With PBEsol+DMFT, we obtain for CrH₆Na₃ (C2/m) ((001) biaxial strain, ε = -0.5%) a calculated VBM–CBM gap of 3.06 eV.